| Compound | Symmetry | Method | Hull distance [meV atom⁻¹] | Energy of cohesion [eV per atom] | Electronic DOS g(E_F) [per eV per atom] | Bare electronic specific heat coefficient γ [mJ/(mol K²)] | Density ρ [g/cm³] | Formation energy with SOC [eV per atom] |
|---|---|---|---|---|---|---|---|---|
| PdAu5Ga4 | C2/m, #12 | DFT (r2SCAN) | 30 | 3.50 | 0.35 | 8.4 | 12.58 | -0.248 |
| Ba3AgBi2O9 | P-3m1, #164 | DFT (r2SCAN) | 25 | 4.38 | 0.26 | 9.3 | 7.73 | -1.716 |